Calculated properties

With MACE-MPA-0 (machine-learned potential), we obtain for trigonal Cu1 In1 in P3m1 a volume of the conventional unit cell (4 atoms) of 76.24 Å³.

Calculations on tetragonal Cl4 K1 Tl1 in I4_1/a with WC yield a volume of the conventional unit cell of 732.5 Å³ and a number of formula units Z of 4.

Calculations on RbUTiO5 in C2/c with r2SCAN+U yield a volume of the conventional unit cell (32 atoms) of 545.6 Å³ and a volume per atom of 17.05 Å³.

Calculations on monoclinic ordered Zn0.4Hg0.6Se0.2Te0.8 in C2 with Stillinger-Weber (force field) yield a volume of the conventional unit cell (20 atoms) of 604.2 Å³ and a volume per atom of 30.21 Å³.

With HSE06, we obtain for CdAlSbTe in R3m a volume of the conventional unit cell (hexagonal axes) of 769.9 Å³ and a number of atoms in the cell of 24.

Calculations on tetragonal Co1 Ir1 Pd6 Zn8 in I4/mmm with r²SCAN yield a volume of the conventional unit cell (Z = 2) of 435.9 Å³ and a volume per atom of 13.62 Å³.

Calculations on orthorhombic Gd1 Pt2 in Pnma with r²SCAN yield a volume of the conventional unit cell of 239.8 Å³, a number of atoms in the cell of 12 and a volume per atom of 19.98 Å³.

With optB86b-vdW, we obtain for Hg2Zn2STe3 in Pm a volume of the conventional unit cell (8 atoms) of 237.5 Å³ and a volume per atom of 29.69 Å³.

Calculations on Hf2Po in C2/m with r²SCAN yield a volume of the conventional unit cell of 1983 Å³, a number of atoms in the cell of 72 and a volume per atom of 27.54 Å³.

With r²SCAN, we obtain for monoclinic Ca2 Mo2 O12 Rb3 V1 in C2 a volume of the conventional unit cell of 1374 Å³ and a number of formula units Z of 4.

Calculations on perovskite potassium iron trifluoride with r²SCAN yield a volume of the conventional unit cell (5 atoms) of 69.20 Å³.

With LDA, we obtain for tetragonal ordered PbS0.25Se0.5Te0.25 in I-42m a volume of the conventional unit cell of 615.8 Å³ and a number of atoms in the cell of 16.

Calculations on rhombohedral Al1 Cu3 Ga4 O12 in R3 with r²SCAN yield a volume of the conventional unit cell (hexagonal axes) of 567.0 Å³ and a number of formula units Z of 3.

With r2SCAN+D4, we obtain for tetragonal F8 Ge1 Si1 in P-42_1m a volume of the conventional unit cell of 299.8 Å³, a number of formula units Z of 2 and a volume per atom of 14.99 Å³.

With PBE, we obtain for luzonite-type InGa3P4 a volume of the conventional unit cell of 177.5 Å³ and a number of formula units Z of 1.

With PET-OMat-S (machine-learned potential), we obtain for rhombohedral sodium trichloride (NaCl3) in R-3m a volume of the conventional unit cell (hexagonal axes, 12 atoms) of 368.1 Å³ and a volume per atom of 30.67 Å³.

Calculations on Ir2P in Fm-3m with r²SCAN yield a volume of the conventional unit cell of 170.8 Å³, a number of atoms in the cell of 12 and a volume per atom of 14.23 Å³.

With r2SCAN+rVV10, we obtain for triclinic Al3 Li1 Na1 Sb1 Te4 in P1 a volume of the conventional unit cell of 311.0 Å³ and a number of formula units Z of 1.

Calculations on trigonal Al1 H1 Si1 Sr1 in P3m1 with rVV10 yield a volume of the conventional unit cell (4 atoms) of 77.30 Å³.

Calculations on TiS in P63/mmc with PBE yield a volume of the conventional unit cell of 59.40 Å³ and a number of formula units Z of 2.

With PET-OMat-S (machine-learned potential), we obtain for Ta6Fe7 μ phase a volume of the conventional unit cell (hexagonal axes) of 545.5 Å³ and a number of atoms in the cell of 39.

Calculations on tetragonal B2 Co5 Cu1 Sc2 in P4/mbm with r²SCAN yield a volume of the conventional unit cell of 220.4 Å³ and a number of atoms in the cell of 20.

With LDA, we obtain for cubic F6 Ir1 Li1 Rb2 in Fm-3m a volume of the conventional unit cell of 519.1 Å³ and a number of formula units Z of 4.

Calculations on Rb2PtSe2 in Immm with r²SCAN yield a volume of the conventional unit cell of 295.5 Å³ and a number of formula units Z of 2.